Calculated properties

Hg2 Se3 Te1 Zn2 in P3m1; DFT (r2SCAN); cell volume V: 220.0 Å³; number of atoms in the cell: 8; volume per atom: 27.50 Å³
Ga1 Pd2 Pt7 Sb2 in Cmmm; DFT (r2SCAN); cell volume V: 395.0 Å³; number of atoms in the cell: 24
Al4 O10 Sn1 Ti1 in Amm2; DFT (LDA); cell volume V: 332.6 Å³; number of atoms in the cell: 32
Al1 As2 B3 N2 in Pmm2; DFT (LDA); cell volume V: 103.8 Å³; number of formula units Z: 1